| compound | space group | method | formation energy from the elements [eV/atom] |
|---|---|---|---|
| FeNi2PdN | P4/mmm | DFT-r2SCAN | -0.12 |